DFT results

Q: What does MACE-MPA-0 (machine-learned potential) give for Zn2C (Fm-3m, No. 225)?
A: The unit-cell volume is 144.3 Å³ and the number of atoms in the cell is 12.

Task: estimate the HSE12 result for MgPt2Si2 (C2/m).
Answer: unit-cell volume (Z = 2) 163.4 Å³

Task: estimate the PBEsol result for Sc3SiS2 (Immm).
Answer: unit-cell volume (Z = 2) 215.6 Å³

Q: What does vdW-DF-C09 give for Pd6GeSi2 (P-6, No. 174)?
A: The unit-cell volume is 129.0 Å³ and the number of atoms in the cell is 9.

Task: estimate the MACE-MPA-0 (machine-learned potential) result for YSc3Al2N6 (C2, No. 5).
Answer: unit-cell volume (Z = 2) 266.1 Å³

Task: estimate the PBEsol result for La2Au4Zn2AlGa (C222, No. 21).
Answer: unit-cell volume 409.8 Å³, number of atoms in the cell 20 and volume per atom 20.49 Å³

Task: estimate the AM05 result for Ba2GdInTe5 (Cmc21).
Answer: unit-cell volume (36 atoms) 1290 Å³

Task: estimate the PET-OMAD-S (machine-learned potential) result for Zn2Cd2S3Se (Cm).
Answer: unit-cell volume 361.8 Å³ and number of formula units Z 2

Q: What does r2SCAN give for MgZr6In (P4/mmm, No. 123)?
A: The unit-cell volume (Z = 1) is 179.0 Å³.

Task: estimate the LDA result for Mg5S3SeTe (Imm2, No. 44).
Answer: unit-cell volume 498.4 Å³ and number of formula units Z 2

Task: estimate the PBE+U result for Eu3Mo2O9 (R-3c).
Answer: unit-cell volume (hexagonal axes, 84 atoms) 1146 Å³

Task: estimate the PBEsol result for BaCu2 (P6/mmm).
Answer: unit-cell volume 70.21 Å³ and number of formula units Z 1